With r2SCAN+U, we obtain for RbCr3O5 (space group C2/m, no. 12) an average Bader charge of Rb of 0.85 e, an average Bader charge of Cr of 1.82 e and an average Bader charge of O of -1.26 e.

Calculations on free holes in 1T-PtS2 with HSE06+SOC yield a S (300 K, doping 1e+18 cm⁻³) of 593 μV/K, a S (300 K, doping 1e+19 cm⁻³) of 396 μV/K, a S (300 K, doping 1e+20 cm⁻³) of 208 μV/K and a S (300 K, doping 1e+21 cm⁻³) of 55 μV/K.

With r2SCAN meta-GGA, we obtain for V2CuAl (space group I4/mmm) an interband contribution to ε2 at 3 eV of 23 and an interband contribution to ε2 at 5 eV of 7.3.

With HSE06 hybrid DFT, we obtain for I-42d CuGaTe2(110) on F-43m GaSb(110) a valence band step from GaSb to CuGaTe2 of -0.31 eV.

Calculations on Bi2Ga2S3Te3 (space group R3m, no. 160) with vdW-DF-cx yield a density of states within about 0.2 eV of the Fermi energy of 0.063 states/eV per atom.

With r2SCAN+D3(BJ), we obtain for WSeS (space group P-3m1, no. 164) (superlattice with 4/4 periodicity) (remark: doubtful) a c-axis lattice thermal conductivity at room temperature of 1.335 W/mK.

Calculations on greenockite (CdS) ([0001] axis strained uniaxially by +1%) with r2SCAN meta-GGA yield a ⟨ε⊥⟩ of -0.328 %.

Calculations on Rb2PdH6 (space group Fm-3m) (-1.6% uniaxial strain along [110]) with MGGAC yield a calculated energy band gap of 4.18 eV.